DFT results

Crystal, Symmetry, Method, Remark, Result
KCuPO4, Pbca, r²SCAN+U, -, cell volume (56 atoms) 818.7 Å³
CsNbB2O6, Pmn21, r²SCAN+D4, -, unit cell volume 292.6 Å³; number of atoms in the cell 20
BaCdCr2O8, I-4m2, r2SCAN, -, unit cell volume 369.4 Å³; number of atoms in the cell 24
La4Ga4SeS, C2/m, r²SCAN+rVV10, -, unit cell volume 499.5 Å³; number of formula units Z 2; volume per atom 24.98 Å³
Sr2YO3, Immm, r²SCAN+rVV10, -, conventional cell volume 187.0 Å³; number of formula units Z 2; volume per atom 15.58 Å³
Cu3VSSe3, R3m, PET-OMAD-S+D3(BJ) (machine-learned potential), -, "cell volume V (hexagonal axes, 24 atoms) 458.5 Å³"
NiGe, P4/nmm, PBEsol, -, volume of the conventional unit cell 51.11 Å³; number of atoms in the cell 4; volume per atom 12.78 Å³
Au5In2Sb2, P-3m1, MS-B86bl, -, cell volume (Z = 1) 199.7 Å³
BiMgZnInO6, Pna21, r2SCAN, -, conventional cell volume 495.2 Å³; number of atoms in the cell 40; volume per atom 12.38 Å³
TlPbZrTaO6, Pmn21, r2SCAN, -, cell volume V 278.4 Å³; number of atoms in the cell 20; volume per atom 13.92 Å³
CaCN2, R-3m, PET-OMat-S (machine-learned potential), -, unit-cell volume (hexagonal axes) 178.9 Å³; number of formula units Z 3
InGa2AlSbAs3, Cm, LDA, -, cell volume V 397.0 Å³; number of atoms in the cell 16
ordered InP0.5Sb0.5, P3m1, PET-OMat-S+D3(BJ) (machine-learned potential), -, unit-cell volume 120.9 Å³; number of atoms in the cell 4
NiSi2, Fm-3m, PBE, -, unit-cell volume (Z = 4) 161.5 Å³
zinc-blende AgI, -, LDA, -, unit cell volume 256.2 Å³; number of formula units Z 4
CdSn2As2, R-3m, r²SCAN+rVV10, -, volume of the conventional unit cell (hexagonal axes) 363.9 Å³; number of formula units Z 3; volume per atom 24.26 Å³
Al6Sb4O15, P3, r2SCAN, -, cell volume V 336.5 Å³; number of formula units Z 1; volume per atom 13.46 Å³
Ca2Ge, Fm-3m, PET-OMat-S (machine-learned potential), -, unit cell volume 374.8 Å³; number of formula units Z 4; volume per atom 31.23 Å³
Au6SnSb, I4/mmm, r2SCAN, -, unit cell volume 312.3 Å³; number of atoms in the cell 16
ordered CsSnCl1.5Br1.5, Pmmm, PET-OMat-S (machine-learned potential), -, unit cell volume 384.8 Å³; number of atoms in the cell 10; volume per atom 38.48 Å³
KAgAl2Cl8, I-4, r²SCAN+rVV10, -, unit cell volume (24 atoms) 595.7 Å³
double perovskite Ba2MnWO6, -, r2SCAN, not the ground state, volume of the conventional unit cell (Z = 4) 552.5 Å³
ordered In0.5Ga0.5P0.5As0.5, R3m, PBEsol, -, unit cell volume (hexagonal axes) 290.3 Å³; number of atoms in the cell 12; volume per atom 24.19 Å³
NiPtPb3, Pnma, r2SCAN, -, unit cell volume (Z = 4) 456.2 Å³
MgSc2HfO6, R3, PBEsol, -, cell volume V (hexagonal axes) 344.3 Å³; number of atoms in the cell 30
NiPt3Si4, Pm, r2SCAN, -, volume of the unit cell 114.5 Å³; number of atoms in the cell 8
CaMgW4O10, Amm2, HSE06, -, volume of the conventional unit cell 396.9 Å³; number of atoms in the cell 32; volume per atom 12.40 Å³
LaRhSeO6, P312, r2SCAN, -, unit cell volume 115.4 Å³; number of atoms in the cell 9
3R-CaGe2, R-3m, PET-OMat-S (machine-learned potential), -, volume of the unit cell (hexagonal axes) 221.0 Å³; number of atoms in the cell 9; volume per atom 24.56 Å³
RbCuBr3, Pbcn, r2SCAN, -, conventional cell volume 609.6 Å³; number of formula units Z 4; volume per atom 30.48 Å³
LTO Nd2NiO4, -, r²SCAN+U, -, conventional cell volume 367.1 Å³; number of formula units Z 4
Rb3MoI3Br3, P63, r²SCAN+rVV10, -, cell volume (Z = 2) 989.4 Å³